Computed values

r2SCAN run on Dy6CoTe2 (space group Amm2) finished: density = 9.06 g/cm³, energy above competing phases = 17 meV/atom, states at Fermi level = 0.73 per eV per atom